DFT results

PET-OMat-S (machine-learned potential) gives BaLaNaS₃ (Cmcm) a cell volume V of 667.6 Å³ and a number of formula units Z of 4.

r²SCAN+rVV10 gives KBi₂O₃I (P6mm) a unit cell volume of 217.3 Å³ and a number of formula units Z of 1.